Calculated properties

CsKTe in F-43m by AFQMC => average volume per atom 52.1 A^3/atom
N<sub>2</sub>SbSnTi<sub>4</sub> in P-6m2 by r²SCAN => average QTAIM atomic volume of Ti 9.9 Å^3, average QTAIM atomic volume of Sn 26.5 Å^3, average QTAIM atomic volume of Sb 25.4 Å^3, average QTAIM atomic volume of N 12.3 Å^3
Mg<sub>3</sub>Ni<sub>8</sub>Y in R3m by r²SCAN => V<sub>zz</sub>(Y) -0.82 ×10²¹ V/m², EFG asymmetry (Y) 0.00
AgBiSSe in P6<sub>3</sub>mc by r2SCAN with spin–orbit coupling (remark: The undoped crystal's own electrons and holes change the coefficient by 10 μV/K or more up to 10¹⁹ per cm³ at 600 K and up to 10²⁰ at 900 K, and the second set's often at heavier doping and lower temperature too. Those values, of which some even have their sign reversed, hang on the gap, and on giving electrons and holes the same relaxation time. r2SCAN usually makes a gap too narrow. HSE06 gives these bands a gap of 0.85 eV) => intrinsic Seebeck coefficient along the a axis at 600 K -377 uV/K, intrinsic Seebeck coefficient along the a axis at 900 K -240 uV/K, Seebeck coefficient S<sub>c</sub> of the undoped material at 600 K 356 uV/K, Seebeck coefficient S<sub>c</sub> of the undoped material at 900 K 279 uV/K
Ca<sub>2</sub>CuIrO<sub>6</sub> in P-1 by r2SCAN+U => hull distance 28 meV/atom, volumetric mass density 6.15 g cm⁻³, formation energy with SOC -1.889 eV per atom
zinc-blende gallium monoarsenide, Ga-site vacancy, Δμ at the growth limit of lowest defect ΔH<sub>f</sub> by r2SCAN with HSE06 band edges => defect formation energy ΔH<sub>D</sub>,q (q = -1, E<sub>F</sub> = E<sub>V</sub>) 3.23 eV, defect formation energy ΔH<sub>D</sub>,q (q = -2, E<sub>F</sub> = E<sub>V</sub>) 3.75 eV, defect formation energy ΔH<sub>D</sub>,q (q = -3, E<sub>F</sub> = E<sub>V</sub>) 4.44 eV
Rb2LiAlBi2 in Ibam by HSE06 with spin–orbit coupling => Seebeck coefficient S<sub>c</sub> of the undoped material at room temperature -376 uV/K, Seebeck coefficient S<sub>c</sub> of the undoped material at 600 K -133 uV/K
Cr<sub>2</sub>Mo<sub>5</sub>V<sub>5</sub> in C2/m by r²SCAN => V 3d contribution to N(E<sub>F</sub>) in states per eV per V atom 0.72, Mo 4d contribution to N(E<sub>F</sub>) in states per eV per Mo atom 0.33, Cr 3d contribution to N(E<sub>F</sub>) in states per eV per Cr atom 0.59
CeRhSb in F-43m by r²SCAN => energy separation between the two highest valence bands 0.00 eV
HfO<sub>2</sub>(101) (tetragonal zirconia structure)–W(110) interface by r2SCAN+rVV10 (remark: this method failed a lab check: a work of adhesion's change between two substrates) => work of separation (WoS) 1.86 J/m^2, W<sub>ad</sub> (capped at 2γ_metal) 1.86 J/m^2, θ<sub>c</sub> 122 degrees
AuKSe<sub>2</sub> in P4/mbm by r²SCAN => lowest ω<sub>opt</sub>(Γ) (< 0 if imaginary) 20.50 cm-1, average κ<sub>L</sub> at room temperature 2.718 W/m·K, phonon thermal conductivity perpendicular to the c-axis at room temperature 0.628 W/m·K, lattice thermal conductivity in the c direction at room temperature 6.899 W/m·K, isotopically pure lattice thermal conductivity κ<sub>pure</sub> at room temperature, averaged over x, y and z 2.745 W/m·K
BaSiZn in P6<sub>3</sub>/mmc by r²SCAN => DOS(E<sub>F</sub>) 0.22 per eV per atom
OPSbSr<sub>4</sub> in I4mm, calculated at 300 K by r2SCAN+rVV10 => wavenumber below which vibrational modes carry 50% of the heat current 39 cm-1, wavenumber below which vibrational modes carry 90% of the heat current 208 cm-1
AlBaSi in P6<sub>3</sub>/mmc by r²SCAN => B<sub>0</sub> 52 GPa
As<sub>3</sub>HfSc<sub>2</sub> in I4/mmm by r²SCAN => Sc 3d orbital occupancy per atom 1.8, DOS-weighted average of E − E<sub>F</sub> over occupied Sc 3d states -3.06 eV, Hf 5d orbital occupancy per atom 3.0, As 4s orbital occupancy per atom 1.5, DOS-weighted average of E − E<sub>F</sub> over occupied As 4s states -11.59 eV, As 4p orbital occupancy per atom 4.0
LaNi3Ga4 in P4/mmm by r²SCAN => V<sub>zz</sub>(La) 9.25 ×10²¹ V/m², EFG asymmetry (La) 0.00, La quadrupolar coupling magnitude 46.1 MHz, maximum lanthanum nuclear quadrupole resonance (NQR) frequency 9.87 MHz, V<sub>zz</sub>(Ga) 3.55 ×10²¹ V/m², EFG asymmetry (Ga) 0.70
BiMnO<sub>6</sub>Sb in P-31c by HSE => largest unsigned sphere-projected magnetic moment among manganese sites 2.65 Bohr magnetons
alpha-aluminium oxide in R-3c, C-vacancy pair (C<sub>Al</sub>–V<sub>Al</sub>) by HSE (remark: C_Al–v_Al(-3) may not be converged) => (2-/3-) triple acceptor level above the valence band 6.19 eV, (2-/3-) triple acceptor level below the conduction band 1.92 eV
NiAl(001)/GaAs(001) interface with Te substituted for As, 1.56 x 10^14 cm^-2 by HSE (remark: a lone dopant may differ; an idealized interface; the same calculation in r2SCAN failed its lab check on Si and Ge) => electron SBH 0.47 eV, Schottky barrier height for holes 0.88 eV
RhTeZn in F-43m, (110)-plane biaxial strain: +2.4% by vdW-DF2 => average volume per atom 22.4 A^3/atom
ScAlN2 in P2/m by r²SCAN => enthalpy of formation -1.71 eV per atom
Cl<sub>6</sub>OsRb<sub>2</sub> in I4/mmm by r2SCAN+rVV10 => hull distance 0.0 meV/atom, atomization energy per atom 3.53 eV per atom, volumetric mass density 4.02 g cm⁻³, formation energy with SOC -1.515 eV per atom
Au<sub>5</sub>La<sub>5</sub>Ni<sub>2</sub> in C2/m by r²SCAN => bare intraband plasma frequency ħω_p 3.06 eV, minimum unscreened plasma energy over polarizations 2.44 eV, position of the lowest plasmon resonance 11.55 eV, localized surface plasmon resonance quality factor −ε<sub>1</sub>/ε<sub>2</sub> at 633 nm 0.35, solar absorptance of an opaque sample 39 %, daylight transmission at 10 nm thickness 30 %
Au<sub>4</sub>Ti in I4/m, (001)-plane biaxial strain: +2% by r²SCAN => unit-cell parameter a 6.664 Å, unit-cell edge length c 3.846 Å, volumetric mass density 16.25 g cm⁻³, average distance from each atom to its closest neighbor 2.798 Å, distance from gold to the closest atom in its first coordination shell 2.791 Å, maximum first-shell Au–neighbour separation r<sub>max</sub> 3.100 Å [measured: unstrained Au4Ti (tI10, I4/m): a = 6.485, c = 4.002 Å]
P<sub>2</sub>Se<sub>6</sub>TbTl in P2<sub>1</sub> by r2SCAN and r2SCAN+rVV10 => highest polar LO phonon frequency 507 cm-1
Ba<sub>2</sub>BiO<sub>6</sub>Y in C2/m by r²SCAN => vibrational Helmholtz energy A<sub>vib</sub> at 50 K 49 meV/atom, vibrational Helmholtz energy A<sub>vib</sub> at 100 K 46 meV/atom, vibrational Helmholtz energy A<sub>vib</sub> at 200 K 31 meV/atom, vibrational Helmholtz energy A<sub>vib</sub> at 298 K 8 meV/atom, vibrational Helmholtz energy A<sub>vib</sub> at 600 K -104 meV/atom, vibrational Helmholtz energy A<sub>vib</sub> at 1000 K -310 meV/atom
anti-Ruddlesden-Popper Ca<sub>4</sub>OSb<sub>2</sub> in I4/mmm, (101) facet, Ca termination above Sb, from the bulk band edges by r2SCAN+rVV10 => conduction band minimum below the vacuum level 2.02 eV
Rb4CaBr6 in R-3c, holes by HSE06 with spin–orbit coupling (remark: The holes are so heavy that they may hop rather than move in bands, which the calculation assumes) => S at carrier concentration 1e+18 cm⁻³ and T = 300 K 610 uV/K, S at carrier concentration 1e+19 cm⁻³ and T = 300 K 413 uV/K, S at carrier concentration 1e+20 cm⁻³ and T = 300 K 224 uV/K, S at carrier concentration 1e+21 cm⁻³ and T = 300 K 77 uV/K
Ag<sub>2</sub>CoSc<sub>3</sub> in Cmmm by GGA-PBEsol => B<sub>0</sub> 101 GPa
F<sub>2</sub>O<sub>6</sub>P<sub>2</sub>Ti in P-3, (0001) facet, F termination above P by r2SCAN+rVV10 => E<sub>cleav</sub> 14.9 meV/Å², direction-averaged surface stress (tensile positive) 0.2 N/m
IrSiZr in Pnma by PBEsol with spin–orbit coupling => intrinsic resistivity at 300 K 91.0 μΩ·cm
AgNbTeO6 in P-31c, holes by HSE06 with spin–orbit coupling => (PF/τ)_max (300 K) 15 ×10¹⁰ W/(m K² s), (PF/τ)_max (600 K) 26 ×10¹⁰ W/(m K² s), (PF/τ)_max (900 K) 28 ×10¹⁰ W/(m K² s)